Ca4AgGa3 (Pmm2); r2SCAN; plasma frequency: 3.60 eV; rms Fermi velocity: 4.61 ×10⁵ m/s; resistivity times mean free path: 19.5 ×10⁻¹⁶ Ω m²; lowest plasma frequency: 1.59 eV; highest plasma frequency: 4.85 eV; resistivity times mean free path along best axis: 12.3 ×10⁻¹⁶ Ω m²